{"formula": "N2S3Sc4", "sg": "#12", "xc": "r2SCAN", "formation energy [eV atom⁻¹]": -2.15}
{"formula": "CaAl2", "sg": "P63/mmc", "xc": "r2SCAN", "formation energy [eV atom⁻¹]": -0.33, "measured": "CaAl2 (Fd-3m): formation enthalpy -100 kJ/mol"}
{"formula": "AgMgSn", "sg": "#216", "xc": "HSE06", "remark": "doubtful: it includes the strain energy of another functional's geometry", "formation energy [eV atom⁻¹]": -0.15}
{"formula": "Mn2SnGe", "sg": "P21/m", "xc": "r2SCAN", "formation energy [eV atom⁻¹]": -0.08}
{"formula": "Ba2Cd2HNd2", "sg": "#82", "xc": "PBEsol", "formation energy [eV atom⁻¹]": -0.28}
{"formula": "Cl9Nb2Rb5S4", "sg": "#71", "xc": "r2SCAN+rVV10", "formation energy [eV atom⁻¹]": -1.81}
{"formula": "MoNiGe", "sg": "Pnma", "xc": "r2SCAN", "formation energy [eV atom⁻¹]": -0.18}
{"formula": "AgAl5Ti2", "sg": "#38", "xc": "r2SCAN", "formation energy [eV atom⁻¹]": -0.31}